DFT results

Formula  Symmetry  Theory  Magnetic moment [μB/atom]
Ag2PtRh6Ir3Sb9Te15  P3  r2SCAN+rVV10  0.0